triclinic NiAsO₃ (space group #2), temperature: 300 / Boltzmann equation in r²SCAN+U / mean phonon Γ/ω (r2SCAN+U, 300 K) 1.9 %
tetragonal NiRb₂O₂ (space group #139) / Boltzmann equation in r²SCAN+U / mean phonon Γ/ω (r2SCAN+U, 300 K) 8.5 %